Computed values

When monoclinic Ba2BiTaO6 is calculated with r²SCAN shifted to the HSE06 gap, the real part of the refractive index for E ∥ b at 589 nm is 2.27, the refractive index at 589 nm for light polarized at 21° to a is 2.27 and the RI at 589 nm (15° from the c axis) is 2.28. We ran r²SCAN on KBe2H5 (C2, monoclinic) and found that its conduction-band density-of-states effective mass is 2.1 m0, its effective density of states for electrons at T = 300 K is 7.5e+19 cm⁻³, its ΔE to next CB is 0.59 eV, its hole effective mass mp* is 1.1 m0, its valence-band density-of-states effective mass is 1.1 m0 and its VB effective density of states at 300 K is 3.1e+19 cm⁻³.